formula & symmetry & functional & result \\
\hline
Ba8Cr7SbF40 & P1, No. 1 & r2SCANh & unit cell volume (56 atoms) 798.0 Å³ \\
ZrCo6Ge3Si3 & P-6m2 & GGA-PBEsol & unit cell volume 159.4 Å³; number of atoms in the cell 13 \\
AuF3 (gold(III) fluoride) & P6322, No. 182 & GGA-PBEsol & unit cell volume 115.6 Å³; number of formula units Z 2 \\
Ta2SiC & P63/mmc & HSE & unit cell volume (Z = 2) 109.1 Å³ \\
monoclinic zirconia & P21/c, No. 14 & rigid-ion Morse (force field) & unit cell volume (Z = 4) 141.6 Å³ \\
Sr4IrMnO8 & P4/mmm & PBE+U & unit cell volume (14 atoms) 194.9 Å³ \\
InNbTe2 & P-6m2, No. 187 & vdW-DF3-opt2 & unit cell volume 114.8 Å³; number of atoms in the cell 4 \\
Ba2Ag5BiSe5S & Cm, No. 8 & BEEF-vdW & unit cell volume (28 atoms) 761.4 Å³ \\